DFT results

| Formula | Space group | Method | net magnetization [μB/atom] |
|---|---|---|---|
| Ca-Mg-Ag compound CaMg₂Ag₄ | I4/mmm, No. 139 | r2SCAN | 0.00 |